Calculated properties

wurtzite CdTe (P63mc) | DFT-r2SCAN | unit cell volume (4 atoms) 141.1 Å³
monoclinic ClHNa$_6$S$_2$ (C2, No. 5) | PET-OMat-S (machine-learned potential) | conventional cell volume 523.3 Å³ | number of atoms in the cell 20
tetragonal Pb$_4$S$_3$Se$_2$Zn (I4mm, No. 107) | DFT (LDA) | conventional cell volume 480.3 Å³ | number of atoms in the cell 20
hexagonal Sc$_3$Y (P6$_3$/mmc, No. 194) | HISS | unit cell volume (8 atoms) 222.3 Å³
orthorhombic Ge$_2$MoNbSi$_2$ (F222, No. 22) | PET-OMat-S (machine-learned potential) | conventional cell volume 362.4 Å³ | number of formula units Z 4
tetragonal MgNb$_2$Rh$_3$ (P4/mmm, No. 123) | mBEEF | cell volume 90.96 Å³ | number of atoms in the cell 6
orthorhombic BaCuLuSe$_3$ (Cmcm, No. 63) | r2SCAN+rVV10 | unit cell volume (24 atoms) 593.0 Å³
monoclinic Al$_4$TaTi$_3$ (C2/m, No. 12) | DFT-HSE06 | cell volume (16 atoms) 258.0 Å³